First-principles data

In₂SiF₆ (Fmmm) / r2SCAN+rVV10 (remark: without LO-TO splitting) / highest-frequency Γ mode without LO–TO splitting 740 1/cm